Computed values

HSE06 gives BiO<sub>6</sub>Pb<sub>2</sub>Sc (R-3) (uniaxial [0001] strain of +1.5%, laterally clamped) a mean nearest-neighbour (NN) spacing of 2.194 Å, a shortest center-to-vertex distance in the Sc coordination polyhedron of 2.120 Å and a first-shell Sc bond distance (max.) of 2.120 Å. PBEsol+DMFT gives CoHf<sub>2</sub>Pt (P2<sub>1</sub>/m) a largest paramagnetic-state d-shell local moment at long times of 0.131 μB, a max. instantaneous d moment of 1.417 μB and a quasi-particle mass in units of the bare band mass of 1.118. r²SCAN predicts that NiTi<sub>4</sub>Zn (P4/mmm) has a ħω_ph at 50% of cumulative ρ(77 K) of 13 meV. r²SCAN gives NdPd2Si2 (I4/mmm) a V<sub>zz</sub> at the Pd nucleus of 1.26 ×10²¹ V/m², a Pd-site field-gradient asymmetry parameter of 0.00, a magnitude of the Pd quadrupole coupling constant of 20.1 MHz, a max. NQR freq. (Pd) of 6.04 MHz, a V<sub>zz</sub> at the Si nucleus of 1.33 ×10²¹ V/m² and a Si-site field-gradient asymmetry parameter of 0.00. the study of doping limits (r²SCAN+rVV10, against HSE06's band edges) gives Cl<sub>10</sub>Er<sub>6</sub>Pt (P-1) a p-type doping limit above the VBM of -0.80 eV. r²SCAN+rVV10 gives C<sub>2</sub>H<sub>8</sub>AuClN<sub>4</sub>S<sub>2</sub> (C2/c) a valence-band separation E<sub>v1</sub> − E<sub>v2</sub> of 0.13 eV. r²SCAN gives BiP2O7 (P21) a DOS at E<sub>F</sub> of 0.28 per eV per atom. r²SCAN+rVV10 gives InP(110) (F-43m) on BaSrTi<sub>2</sub>O<sub>6</sub>(110) (I4mm) [perovskite (100)] a separation work of 0.75 J/m², a shortest nearest-neighbour distance across the interface of 2.23 Å and a potential step due to the interface dipole of 0.18 eV. vdW-DF2 predicts that AlSiTa<sub>4</sub> (I422) has a lowest zone-centre optic mode frequency (negative when imaginary) of 91.67 1/cm. r²SCAN predicts that BaY2In3 (P4/mmm) has an ω<sub>p</sub> of 3.56 eV, a r.m.s. Fermi speed of 4.67 ×10⁵ m/s, a resistivity–mean free path product (ρλ) of 21.2 ×10⁻¹⁶ Ω m², a smallest principal plasma frequency of 2.13 eV, a maximum plasma energy ħω_p of 4.09 eV and a product of resistivity and electron mean free path along the most favourable axis of 16.2 ×10⁻¹⁶ Ω m². r²SCAN+rVV10 with HSE06 band edges gives Te on Bi's site in skippenite (Bi2TeSe2) (R-3m) an E(1-/1+) - E<sub>VBM</sub> of 0.77 eV and an E<sub>CBM</sub> - E(1-/1+) of 0.43 eV. r²SCAN+rVV10 gives β-Nb2N (P-31m) (wavelength: 747, thickness: 10) a colour coordinate b* of 2, a chroma in the L*a*b* color space of 2, a solar absorptance of a flat surface of 44 %, a daylight transmittance at a film thickness of 10 nm of 18 %, a width of the hyperbolic energy window of 0.00 eV and a polarization contrast in reflectance at 747 nm of 13 points. r²SCAN gives N<sub>3</sub>ScY<sub>2</sub> (P-3m1) a lattice thermal conductivity κ<sub>a</sub> at 300 K from r2SCAN BTE calculations of 12.10 W/(m·K), a b-axis lattice thermal conductivity at 300 K from the Boltzmann transport equation with r2SCAN of 12.10 W/(m·K), a c-axis κ<sub>lat</sub> at 300 K from first-principles Boltzmann transport (r²SCAN) of 11.21 W/(m·K), a cutoff MFP giving half of the total lattice thermal conductivity at 300 K by the BTE with the r2SCAN meta-GGA of 19.7 nm, an isotopically pure average lattice thermal conductivity at 300 K (r2SCAN, BTE) of 11.81 W/(m·K) and a 4-phonon to total scattering rate ratio for heat-carrying modes (phonon BTE, r2SCAN, 300 K) of 9.0 %. r²SCAN+rVV10 gives the (100) surface of AgNb2PS10 (C2/c) (ending in S over 2 S) an E<sub>surf</sub> of 0.2 J/m². r²SCAN+rVV10 predicts that BeCdSe<sub>2</sub> (Pna2<sub>1</sub>) has a formation enthalpy of -0.8 eV per atom. r²SCAN+U gives Fe<sub>2</sub>O<sub>5</sub>Ra<sub>2</sub> (P4/mmm) a Fe spin moment magnitude (with SOC) of 3.73 μB. r²SCAN+rVV10 with HSE06 band edges predicts that RhF<sub>3</sub>(0001) (R-3c) contacted by Ag(111) (Fm-3m), lattice match 2 (remark: this method failed a lab check: a barrier's change between two metals on one substrate) has an n-type SBH of 1.79 eV and a p-type SBH of 1.41 eV. optPBE-vdW predicts that NbRu<sub>6</sub>Si<sub>4</sub>W (I4/mmm) (P = 2 GPa) has an atomic volume of 14 Å^3/atom. r²SCAN gives CSi<sub>2</sub>W<sub>2</sub>Y<sub>2</sub> (C2/m) a stiffness coefficient c<sub>44</sub> of 121 GPa, a stiffness coefficient c<sub>55</sub> of 88.8 GPa, a stiffness coefficient c<sub>66</sub> of 88.6 GPa, a stiffness coefficient c<sub>15</sub> of 34.4 GPa, a stiffness coefficient c<sub>25</sub> of 0.8 GPa and a stiffness coefficient c<sub>35</sub> of 3.1 GPa. r²SCAN gives GeIrMg (Pnma) a colour parameter L* of 75, a colour parameter a* of 1, a CIELAB b* (+ yellow, − blue) of 9 and a CIE 1976 a,b chroma of 9. r²SCAN predicts that IrO<sub>9</sub>P<sub>3</sub> (P-1) has a conduction-band Fröhlich electron–phonon coupling constant of 2.76, a conduction-band polaron binding energy of 278 meV, an e⁻ polaron eff. mass of 4.3 m₀, a Fröhlich coupling constant α for holes of 4.74 and an average energy of the polar longitudinal-optic modes of 97 meV. r²SCAN predicts that MgPt3(SO4)6 (R3) has a stiffness coefficient c<sub>15</sub> of 1.6 GPa. r²SCAN predicts that AuCaSr<sub>2</sub> (Cmcm) has a λ<sub>dip</sub> (reflectance) of 740 nm and a reflectivity at the dip wavelength of 64 %. HSE06 predicts that CoSi (Pnma) (uniaxial strain ∥ [010]: -0.5%) has a calculated electronic band gap of 0.0 eV.